* Ni2HfGa in Fm-3m: PBE0 net magnetic moment 0.21 μB/formula unit
* DyGaSb2 in Cmcm: r2SCAN (remark: 4f moments left out) net magnetic moment 0.00 μB/formula unit
* LaAcI2 in P-3m1: r2SCAN+rVV10 net magnetic moment 0.00 μB/formula unit
* Cr4SiSe8 in F-43m: r2SCAN net magnetic moment 0.00 μB/formula unit
* Ba₂HfZrO₆ in No. 225: HSE06 net magnetic moment 0.00 μB/formula unit
* RaTl in Cmcm: r2SCAN net magnetic moment 0.00 μB/formula unit
* copper iron selenide in No. 111: BEEF-vdW (remark: in its own antiferromagnetic order) net magnetic moment 0.00 μB/formula unit
* CrNbF6 in I4/mmm: r2SCAN (remark: other calculations of this phase find no net moment) net magnetic moment 3.00 μB/formula unit
* RbSmGaH7 in P21/c: r2SCAN (remark: 4f moments left out) net magnetic moment 0.00 μB/formula unit
* RhHfF₇ in No. 14: r2SCAN net magnetic moment 0.00 μB/formula unit
* Sr₂Mn₂OSe₂F₂ in No. 139: vdW-DF2 net magnetic moment 0.00 μB/formula unit
* Hf₂ZrCo₉ in No. 166: r2SCAN net magnetic moment 11.13 μB/formula unit
* Mg₃Be₈Al₆GeSiN₁₆ in No. 156: r2SCAN net magnetic moment 0.00 μB/formula unit
* CaOsBr₆ in No. 12: r2SCAN+rVV10 net magnetic moment 0.00 μB/formula unit
* cobalt(II) hexafluoroantimonate in No. 2: rVV10 (remark: other calculations of this phase find no net moment) net magnetic moment 3.0 μB/formula unit
* rubidium hexafluoroiridate(V) in No. 166: mTASK (remark: other calculations of this phase find no net moment) net magnetic moment 2.0 μB/formula unit